DFT results

[PBEsol+DMFT] WV₂C₂ (space group R3̄m): highest long-lived on-site d-electron moment in the paramagnetic (PM) phase = 0.203 Bohr magnetons, largest unscreened (instantaneous) d-shell local moment = 1.790 Bohr magnetons, quasiparticle mass enhancement = 1.211